Compound, Symmetry, Case, Theory, Result, lab value
kesterite ZnAg2GeS4, -, at T = 300 K, r2SCAN, third- to second-order force ratio F3/F2 in percent at classical thermal displacements 22; percentage of the inverse lifetime of heat-carrying phonons due to four-phonon collisions 34; percentage of lattice thermal conductivity from wave-like tunnelling 16, -
FeAgSb6, C2/m, -, r2SCAN+rVV10, partial DOS of Fe 3d states at EF per eV and Fe atom 0.65; partial DOS of Ag 4d states at EF per eV and Ag atom 0.14; partial DOS of Sb 5s states at EF per eV and Sb atom 0.038; partial DOS of Sb 5p states at EF per eV and Sb atom 0.24, -
FeCo2Ga, Fm-3m, at 6 GPa, LAK, total magnetic moment per atom 1.37 Bohr magnetons per atom, FeCo2Ga (Fm-3m) at ambient pressure: saturation moment per atom = 1.29 μB (at 4.2 or 5 K)
LaY5Mg6, Cmmm, -, r2SCAN, average Bader charge of La 0.58 e; average Bader charge of Y 0.99 e; average Bader charge of Mg -0.92 e, -